{"compound": "Al4Ru5Nb", "space_group": "No. 123", "method": "r2SCAN", "cell volume (10 atoms) [Å³]": 138.5}
{"compound": "In5ScB2N8", "space_group": "No. 156", "method": "TM", "cell volume [Å³]": 211.9, "number of atoms in the cell": 16, "volume per atom [Å³]": 13.24}
{"compound": "WYN3", "space_group": "No. 6", "method": "r2SCAN", "cell volume [Å³]": 76.20, "number of atoms in the cell": 5, "volume per atom [Å³]": 15.24}
{"compound": "CsGeF3", "space_group": "R3m", "method": "HSE06", "cell volume (hexagonal axes, Z = 3) [Å³]": 339.9}
{"compound": "zirconium monosilicide", "space_group": "No. 15", "method": "PBEsol", "cell volume [Å³]": 138.1, "number of atoms in the cell": 8}
{"compound": "TiTa2C3", "space_group": "No. 139", "method": "PET-OMat-S (machine-learned potential)", "cell volume (Z = 2) [Å³]": 131.1}
{"compound": "Ag3TeSe3Br", "space_group": "R3m", "method": "PBEsol", "cell volume (hexagonal axes, Z = 3) [Å³]": 656.2}
{"compound": "CdPd", "space_group": "No. 62", "method": "HSE06", "cell volume (Z = 4) [Å³]": 137.8}
{"compound": "double perovskite barium magnesium tungstate", "space_group": "No. 225", "method": "LDA", "cell volume (Z = 4) [Å³]": 512.0, "volume per atom [Å³]": 12.80}
{"compound": "Sc2OSe2", "space_group": "No. 12", "method": "r2SCAN", "cell volume [Å³]": 405.6, "number of atoms in the cell": 20, "volume per atom [Å³]": 20.28}
{"compound": "GeAs2O7", "space_group": "P63/m", "method": "r2SCAN", "cell volume (20 atoms) [Å³]": 273.7}
{"compound": "Au4Sc3Ge2Si2", "space_group": "No. 71", "method": "r2SCAN", "cell volume [Å³]": 393.8, "number of formula units Z": 2}